Compound	Space group	System	Functional	Remark	Result	measured
Pb2NbO4	I4/mmm	-	r²SCAN	doubtful: two programs disagree under PBEsol	lattice constant c 13.18 Å	-
dimanganese boride	I4/mcm, no. 140	+2% biaxial strain in the (100) plane	r²SCAN	-	lattice constant c 4.152 Å; density 7.622 g/cm³; mean distance to the nearest neighbour 2.123 Å; shortest distance from B to its first shell of neighbours 2.076 Å; longest distance from B to its first shell of neighbours 2.172 Å; strain normal to the (100) plane -1.509 %	unstrained Mn2B (CuAl2 type (C16), I4/mcm): a = 5.15, c = 4.21 Å; unstrained Mn2B (tetragonal, I4/mcm): density 7.2 g/cm³ (298 K)
LaRh₂O₆	P-31m, no. 162	-1.2% biaxial strain in the (10-10) plane	r²SCAN	-	lattice constant c 5.076 Å; density 6.168 g/cm³; mean distance to the nearest neighbour 2.010 Å; shortest distance from La to its first shell of neighbours 2.407 Å; longest distance from La to its first shell of neighbours 2.424 Å; strain normal to the (10-10) plane 1.318 %	-
Cs₂YbCl₄	I4/mmm, no. 139	-	HSE	-	lattice constant c 17.42 Å; density 3.708 g/cm³	-
copper trifluoride	R-3c, no. 167	+1.2% biaxial strain in the (10-10) plane	r²SCAN	-	lattice constant c 13.08 Å; density 4.160 g/cm³; mean distance to the nearest neighbour 1.856 Å; shortest distance from F to its first shell of neighbours 1.852 Å; longest distance from F to its first shell of neighbours 1.897 Å; strain normal to the (10-10) plane -0.811 %	-
Ti₄O₅	I4/m, no. 87	-2% biaxial strain in the (100) plane	r²SCAN	-	lattice constant c 4.060 Å; density 5.058 g/cm³; mean distance to the nearest neighbour 2.022 Å; shortest distance from O to its first shell of neighbours 1.997 Å; longest distance from O to its first shell of neighbours 2.150 Å; strain normal to the (100) plane 2.971 %	unstrained Ti4O5 (tetragonal, I4/m): a = 6.632, c = 4.156 Å (phase stable below 720 C, X-ray diffraction)
TiSi₄TaC₆	P3m1, no. 156	-1.2% biaxial strain in the (10-10) plane	r²SCAN	-	lattice constant c 15.68 Å; density 5.089 g/cm³; mean distance to the nearest neighbour 1.903 Å; shortest distance from C to its first shell of neighbours 1.844 Å; longest distance from C to its first shell of neighbours 2.132 Å; strain normal to the (10-10) plane 0.617 %	-
α-Sr₂VO₄	I4/mmm, no. 139	+1.6% biaxial strain in the (100) plane	r²SCAN	-	lattice constant c 12.91 Å; density 5.156 g/cm³; mean distance to the nearest neighbour 2.117 Å; shortest distance from Sr to its first shell of neighbours 2.546 Å; longest distance from Sr to its first shell of neighbours 2.699 Å; strain normal to the (100) plane -0.991 %	unstrained Sr2VO4 (tetragonal, I4/mmm): a = 3.834, c = 12.57 Å (polycrystal, powder X-ray diffraction)
CaCrMnP₂	I-4m2, no. 119	+3% biaxial strain in the (100) plane	GGA-PBEsol	-	lattice constant c 10.36 Å; density 4.550 g/cm³; mean distance to the nearest neighbour 2.420 Å; shortest distance from Ca to its first shell of neighbours 3.031 Å; longest distance from Ca to its first shell of neighbours 3.295 Å; strain normal to the (100) plane -2.252 %	-
CdLaCuAsP	Cm	-	GGA-PBEsol	doubtful	lattice constant c 7.013 Å; mean distance from the Cd site to its first shell of neighbours 2.691 Å	-
Ti₂Sn	P6₃/mmc, no. 194	-1.2% biaxial strain in the (10-10) plane	r²SCAN	-	lattice constant c 5.554 Å; density 6.646 g/cm³; mean distance to the nearest neighbour 2.740 Å; shortest distance from Sn to its first shell of neighbours 2.721 Å; longest distance from Sn to its first shell of neighbours 3.085 Å; strain normal to the (10-10) plane 0.817 %	unstrained Ti2Sn (Ni2In type, P63/mmc): a = 4.653, c = 5.7 Å